DFT results

Compound; Space group; System; Method; Computed band gap [eV]
Ba2B6O9(OH)4; P21; on the r2SCAN structure; mBJ; 7.78